Calculated properties

Compound  Symmetry  Case  experiment  Functional  Remark  Result
hexagonal MnMg3H7  No. 194  (11-20) surface plane, terminated by a half-occupied layer of H over Mg3MnH3, from the bulk band edges  -  r2SCAN  -  surface electron affinity (EA) 2.3 eV
IrSi(101) [Pnma] contact on AlInN2(010) [Pmc21] [wurtzite (10-10)]  -  -  -  r2SCAN+rVV10 with HSE06 band edges  this method failed a lab check: a barrier's change between two metals on one substrate  Schottky barrier to the conduction band 0.222 eV; Schottky barrier to the valence band 2.29 eV
orthorhombic In3Rh2TiZr2  No. 38  -  -  r2SCAN  -  mean atomic volume 19 Å³ per atom
orthorhombic Sc2YSb  No. 63  -  -  r2SCAN+rVV10  -  shear modulus 39.6 GPa; Young modulus 99.4 GPa; Poisson ratio (ν) 0.25; ρ 4.82 g/cc; bulk modulus under hydrostatic loading 67.1 GPa; universal anisotropy index A^U 0.30
cubic Cu3Ni  No. 221  -  -  r2SCAN  -  mean atomic volume 11 Å³ per atom
tetragonal Pd2BaP2  No. 139  -  -  r2SCAN  -  ΔHf -0.8 eV/atom
V3B2  P4/mbm  -  density 5.6 g/cm³ (U3Si2 type)  PBEsol  -  ρ 6.02 g/cc; energy relative to competing phases -49 meV per atom; density of states at the Fermi level 0.33 per eV per atom
cubic AlCuCoTa  No. 216  -  -  WC  doubtful: it includes the strain energy of another functional's geometry  ΔHf -0.3 eV/atom